crystal & symmetry & theory & result \\
\hline
C21H14ClFO2 & P-1 & r2SCAN+rVV10 & volume of the conventional unit cell (78 atoms) 796.4 Å³; volume per atom 10.21 Å³ \\
Ni2FeGe & Fm-3m & r2SCAN & cell volume V 186.2 Å³; number of formula units Z 4 \\